wurtzite ZnSe by LDA => unit-cell volume 86.84 Å³, number of formula units Z 2